{"formula": "AlNbO4", "sg": "F-43m", "xc": "DFT-PBEsol", "conventional cell volume (Z = 4) [Å³]": 568.0}
{"formula": "sodium copper uranium bromide (NaCu2UBr8)", "sg": "P-1", "xc": "r2SCAN+U", "conventional cell volume [Å³]": 377.4, "number of formula units Z": 1, "volume per atom [Å³]": 31.45}